First-principles data

orthorhombic PuSI (Pmmn, No. 59); r²SCAN+rVV10; quadrupole coupling size (I): 149 MHz; highest NQR line (I): 44.3 MHz